Simulation summary

When Ta<sub>2</sub>FeB<sub>2</sub> (space group P4/mbm, no. 127) is calculated with DFT (r2SCAN), the volume of the unit cell is 112.5 Å³ and the number of formula units Z is 2.
We ran DFT (r2SCAN) on LuIrSi (space group Pnma) and found that its cell volume (Z = 4) is 204.0 Å³.
We ran DFT (r2SCAN) on Sr<sub>4</sub>PdGa (space group C2/c, no. 15) and found that its conventional cell volume (24 atoms) is 881.3 Å³.
We ran rev-vdW-DF2 on RuAsSb (space group Pmn2<sub>1</sub>, no. 31) and found that its cell volume V is 118.9 Å³ and its number of formula units Z is 2.
We ran r2SCAN+U on Na2MgCrO4 (space group Pc) and found that its cell volume is 215.0 Å³, its number of atoms in the cell is 16 and its volume per atom is 13.44 Å³.
We ran MACE-MPA-0 (machine-learned potential) on hcp Co (space group P63/mmc) and found that its conventional cell volume is 21.74 Å³ and its number of atoms in the cell is 2.
We ran DFT-PBEsol on CsBC<sub>7</sub> (space group Amm2, no. 38) and found that its cell volume is 262.7 Å³, its number of atoms in the cell is 18 and its volume per atom is 14.60 Å³.
We ran PET-OMAD-S (machine-learned potential) on YInSc<sub>5</sub>N<sub>7</sub> (space group Cm, no. 8) and found that its volume of the unit cell (Z = 2) is 330.2 Å³.
We ran DFT (r2SCAN) on SrAuSi<sub>3</sub> (space group I4mm, no. 107) and found that its unit cell volume is 194.1 Å³, its number of atoms in the cell is 10 and its volume per atom is 19.41 Å³.
When HfSnS<sub>4</sub> (space group P-3m1, no. 164) is calculated with optB88-vdW, the cell volume V is 137.7 Å³ and the number of atoms in the cell is 6.
We ran DFT-PBEsol on ZrNi<sub>4</sub>Sn (space group F-43m, no. 216) and found that its volume of the unit cell is 319.3 Å³ and its number of formula units Z is 4.
When H<sub>9</sub>Si<sub>3</sub>N (space group P-1, no. 2) is calculated with r2SCAN+rVV10, the conventional cell volume is 296.9 Å³ and the number of formula units Z is 2.
We ran DFT (r2SCAN) on TiCu<sub>3</sub>Si<sub>3</sub> (space group C2/m, no. 12) and found that its unit cell volume is 364.0 Å³, its number of formula units Z is 4 and its volume per atom is 13.00 Å³.
When V<sub>6</sub>CuAg<sub>3</sub> (space group Amm2, no. 38) is calculated with DFT (r2SCAN), the volume of the conventional unit cell (20 atoms) is 286.4 Å³ and the volume per atom is 14.32 Å³.
When In<sub>3</sub>AlGa<sub>2</sub>P<sub>3</sub>As<sub>3</sub> (space group P31c, no. 159) is calculated with MACE-MPA-0+D3(BJ) (machine-learned potential), the volume of the conventional unit cell is 583.4 Å³ and the number of atoms in the cell is 24.
When As<sub>2</sub>Te<sub>3</sub> (space group C2/m, no. 12) is calculated with r2SCAN+D3(BJ), the unit cell volume is 281.2 Å³ and the number of atoms in the cell is 10.
We ran Stillinger-Weber (force field) on Zn2STe (space group P-4m2) and found that its unit cell volume is 96.89 Å³ and its number of atoms in the cell is 4.
When CuAlTi2O6 (space group R3) is calculated with BLYP, the conventional cell volume (hexagonal axes) is 313.4 Å³ and the number of atoms in the cell is 30.
When LaYZn2Ge2 (space group P63/mmc) is calculated with DFT (r2SCAN), the volume of the unit cell (12 atoms) is 259.9 Å³.
When Pt<sub>2</sub>Si (space group I4/mmm, no. 139) is calculated with DFT-PBEsol, the unit cell volume (6 atoms) is 91.75 Å³.
We ran DFT-PBEsol on RuNbN (space group P4/nmm, no. 129) and found that its volume of the conventional unit cell (Z = 2) is 74.48 Å³.
We ran PET-OMAD-S+D3(BJ) (machine-learned potential) on Al3NAs2 (space group P3m1) and found that its volume of the conventional unit cell is 213.8 Å³, its number of atoms in the cell is 12 and its volume per atom is 17.82 Å³.
When ZrTiN<sub>2</sub>Cl<sub>2</sub> (space group P2<sub>1</sub>/m, no. 11) is calculated with r2SCAN+rVV10, the unit-cell volume is 218.2 Å³ and the number of formula units Z is 2.
We ran HSE06+D3(BJ) on ZrMoS<sub>3</sub>Te (space group P3m1, no. 156) and found that its unit cell volume is 117.4 Å³ and its number of atoms in the cell is 6.